Calculated properties

[r2SCAN meta-GGA] RaAg4S3 (Cmcm, #63): mean Bader charge (Ag) = 0.32 e, mean Bader charge (Ra) = 1.54 e, mean Bader charge (S) = -0.94 e
[r2SCAN meta-GGA] Rb3H2(BH4) (Cmc21): mean Bader charge (Rb) = 0.81 e, mean Bader charge (B) = 1.78 e, mean Bader charge (H) = -0.70 e
[r2SCAN meta-GGA] TiPd6Sn (P4/mmm): mean Bader charge (Ti) = 1.60 e, mean Bader charge (Pd) = -0.41 e, mean Bader charge (Sn) = 0.83 e
[r2SCAN meta-GGA] Ti2MnCu (P4/mmm, #123): mean Bader charge (Ti) = 1.11 e, mean Bader charge (Mn) = -1.01 e, mean Bader charge (Cu) = -1.22 e
[r2SCAN+rVV10] C6H16Ag2Cl4N2 (P2_1/c, #14): mean Bader charge (Ag) = 0.54 e, mean Bader charge (C) = 0.17 e, mean Bader charge (N) = -1.11 e, mean Bader charge (H) = 0.17 e, mean Bader charge (Cl) = -0.67 e
[r2SCAN meta-GGA] Ni2IrSn4 (R-3m): mean Bader charge (Ni) = -0.41 e, mean Bader charge (Ir) = -1.09 e, mean Bader charge (Sn) = 0.48 e
[r2SCAN meta-GGA] Ti3PdC (Imma, #74): mean Bader charge (Ti) = 1.47 e, mean Bader charge (Pd) = -2.17 e, mean Bader charge (C) = -2.24 e
[r2SCAN meta-GGA] PtCu3Zn6 (P2_1/m, #11): mean Bader charge (Pt) = -0.89 e, mean Bader charge (Cu) = -0.14 e, mean Bader charge (Zn) = 0.22 e
[r2SCAN+U] NaV2O4 (C2/c): mean Bader charge (Na) = 0.90 e, mean Bader charge (V) = 2.05 e, mean Bader charge (O) = -1.25 e
[r2SCAN meta-GGA] LaIr2Si (Cmcm): mean Bader charge (La) = 1.63 e, mean Bader charge (Ir) = -1.40 e, mean Bader charge (Si) = 1.17 e
[r2SCAN meta-GGA] YCo2CP (Cmcm, #63): mean Bader charge (Y) = 1.80 e, mean Bader charge (Co) = 0.18 e, mean Bader charge (C) = -1.33 e, mean Bader charge (P) = -0.84 e
[r2SCAN meta-GGA] Sr2RhHfO6 (Fm-3m, #225): mean Bader charge (Sr) = 1.64 e, mean Bader charge (Rh) = 1.68 e, mean Bader charge (Hf) = 2.63 e, mean Bader charge (O) = -1.27 e
[r2SCAN meta-GGA] K2Te4O9 (P2_1/c, #14): mean Bader charge (K) = 0.88 e, mean Bader charge (Te) = 2.36 e, mean Bader charge (O) = -1.24 e
[r2SCAN meta-GGA] Sc2Mg3Hf2 (Cmmm, #65): mean Bader charge (Sc) = 1.16 e, mean Bader charge (Mg) = 0.11 e, mean Bader charge (Hf) = -1.33 e
[r2SCAN meta-GGA] Ni6PdPt12 (R-3, #148): mean Bader charge (Ni) = 0.47 e, mean Bader charge (Pd) = 0.14 e, mean Bader charge (Pt) = -0.25 e
[r2SCAN meta-GGA] Tb5Ni2In4 (Pbam): mean Bader charge (Tb) = 1.33 e, mean Bader charge (Ni) = -1.28 e, mean Bader charge (In) = -1.02 e
[r2SCAN meta-GGA] HfTi2Al2 (P4/mbm, #127): mean Bader charge (Hf) = 0.57 e, mean Bader charge (Ti) = 0.86 e, mean Bader charge (Al) = -1.14 e
[r2SCAN meta-GGA] LaIr4Ga6 (P-6m2, #187): mean Bader charge (La) = 1.62 e, mean Bader charge (Ir) = -1.25 e, mean Bader charge (Ga) = 0.56 e
[r2SCAN meta-GGA] GaAl2(PO4)3 (C2): mean Bader charge (Ga) = 2.08 e, mean Bader charge (Al) = 2.60 e, mean Bader charge (P) = 3.93 e, mean Bader charge (O) = -1.59 e
[r2SCAN+rVV10] C22H24O8 (P-1, #2): mean Bader charge (C) = 0.33 e, mean Bader charge (H) = 0.10 e, mean Bader charge (O) = -1.20 e
[r2SCAN+rVV10] C4H12CuN8 (P-1, #2): mean Bader charge (Cu) = 1.09 e, mean Bader charge (C) = 0.25 e, mean Bader charge (N) = -0.46 e, mean Bader charge (H) = 0.13 e
[r2SCAN meta-GGA] MgZnAl (P-62m, #189): mean Bader charge (Mg) = 1.56 e, mean Bader charge (Zn) = -2.09 e, mean Bader charge (Al) = 0.53 e
[r2SCAN meta-GGA] Pr2Co15Al2 (R-3m, #166): mean Bader charge (Pr) = 1.45 e, mean Bader charge (Co) = -0.40 e, mean Bader charge (Al) = 1.54 e
[r2SCAN+rVV10] Y8PTe4Se3 (R-3m, #166): mean Bader charge (Y) = 1.67 e, mean Bader charge (P) = -2.34 e, mean Bader charge (Te) = -1.46 e, mean Bader charge (Se) = -1.72 e